First-principles data

1. GaAs:Be (N_Be = 10^17.5 cm⁻³, T$_{growth}$ = 750 °C, anion share = 0.8): VASP (PBEsol with hybrid band edges) common logarithm of the number of holes per cubic centimeter 17.45, acceptor ionization energy E$_{A}$ 0.0202 eV, log₁₀ of the solute saturation concentration in cm⁻³ 19.97, supersaturation (μ − μ$_{sat}$) -1.02 eV
2. MnO [Amm2]: r2SCAN+U ΔE$_{f}$ -1.9 eV/atom [lab value: MnO (Fm-3m): formation enthalpy -90.8 kcal/mol, or -1.97 eV/atom (298 K)]
3. LiSrP [Pnma]: G0W0 from r2SCAN minimum direct band gap E$_{g}$ (G0W0 on r2SCAN) 2.33 eV, offset of the smallest direct gap above the band gap in G0W0 starting from r2SCAN 0.00 eV
4. ThZn$_{2}$Al$_{2}$ [I4/mmm]: r2SCAN meta-GGA V/N 19 A^3/atom